Calculations on Be2Mg3Se2Te3 in R3m with DFT-PBEsol yield a cell volume (hexagonal axes, Z = 3) of 779.1 Å³ and a volume per atom of 25.97 Å³.

Calculations on CsNi2CoO6 in Cmcm with r2SCAN+U yield a cell volume (Z = 4) of 571.2 Å³.

With DFT-PBEsol, we obtain for In2Sc3N5 in Immm a cell volume of 235.2 Å³ and a number of formula units Z of 2.

Calculations on Cm2O2(CN2) in P-3m1 with DFT (r2SCAN) yield a cell volume (7 atoms) of 106.9 Å³.